Computed values

1. ScAl3C3 in R3m: r2SCAN+rVV10 cell volume (hexagonal axes) 243.6 Å³, number of atoms in the cell 21
2. La3 Mo2 N6 W1 in C2/m: HSE06 unit cell volume 340.7 Å³, number of formula units Z 2, volume per atom 14.20 Å³
3. PbReO4Cl in P63/m: r2SCAN+rVV10 unit-cell volume (Z = 6) 763.6 Å³
4. Pb2ZnWO6 in Fm-3m: r2SCAN unit cell volume 511.2 Å³, number of formula units Z 4
5. Ag1 As2 La1 Mg1 in P3m1: r2SCAN conventional cell volume 119.2 Å³, number of atoms in the cell 5
6. Br4 Ca1 Cd1 in C2/m: PBE+D3(BJ) unit cell volume (12 atoms) 365.6 Å³, volume per atom 30.47 Å³
7. GeBiSbSe4 in I-4m2: PET-OMat-S (machine-learned potential) cell volume V (14 atoms) 388.6 Å³
8. Y8Si5C in I-4: PET-OMat-S (machine-learned potential) unit cell volume 650.4 Å³, number of atoms in the cell 28